[r²SCAN with HSE06's shift] amorphous Zn48Sn32Si20 oxide (remark: a learned potential made the glass): real part of the refractive index at 633 nm = 1.922
[r²SCANh, of the electrons alone, at long wavelengths] SrNb2O4 (Pbcm): refractive index anisotropy (Δn) = 1.079, refractive index = 2.760
[r2SCAN meta-GGA] LaFeGa2 (Cmmm): magnetic moment per atom = 0.00 Bohr magnetons per atom
[HSE06 hybrid DFT] MgMn5Ti(PO4)6 (P1): theoretical bandgap energy = 1.63 eV